r²SCAN predicts that Sc2HfZnN in P4/mmm has a wavelength at the reflectance minimum of 610 nm and a reflectivity at the dip of 44 %.

r2SCAN+rVV10 predicts that RbLuCuSe3 in Cmcm has a wavelength at the reflectance minimum of 660 nm and a reflectivity at the dip of 11 %.